Simulation summary

Stillinger-Weber (force field) run on Cd3ZnTeSSe2 in Cm finished: unit cell volume = 433.8 Å³, number of formula units Z = 2
r2SCAN+D4 run on ZrTe in P4/nmm finished: unit cell volume = 102.6 Å³, number of atoms in the cell = 4, volume per atom = 25.66 Å³